DFT (r2SCAN) run on YScCTe (P-3m1) finished: cell volume (8 atoms) = 162.7 Å³, volume per atom = 20.33 Å³
DFT (r2SCAN) run on Hf2VTiN4 (Pmm2) finished: cell volume = 85.31 Å³, number of atoms in the cell = 8
DFT (r2SCAN) run on BaOs2B2 (Fddd) finished: cell volume = 646.0 Å³, number of formula units Z = 8
r2SCAN+rVV10 run on zirconium nitride (P-62m) finished: unit cell volume (Z = 3) = 78.63 Å³, volume per atom = 13.10 Å³
DFT (r2SCAN) run on RbCoZnH6 (P312) finished: unit cell volume (Z = 1) = 102.3 Å³
DFT (r2SCAN) run on CoRuSb4 (C2/m) finished: volume of the unit cell (Z = 4) = 498.5 Å³
DFT (LDA) run on CaTaIr (P4/nmm) finished: cell volume = 133.5 Å³, number of atoms in the cell = 6
DFT (LDA) run on PtPd (P-6m2) finished: conventional cell volume = 28.98 Å³, number of atoms in the cell = 2
r2SCAN+rVV10 run on TlCaBrCl2 (Cmcm) finished: volume of the conventional unit cell (Z = 4) = 576.0 Å³
DFT (LDA) run on fcc platinum finished: conventional cell volume = 59.40 Å³, number of atoms in the cell = 4
DFT (r2SCAN) run on monocalcium aluminate (R3) finished: unit cell volume (hexagonal axes) = 1197 Å³, number of atoms in the cell = 63, volume per atom = 19.00 Å³
DFT (r2SCAN) run on M'-type ytterbium tantalate finished: unit cell volume = 142.7 Å³, number of formula units Z = 2, volume per atom = 11.89 Å³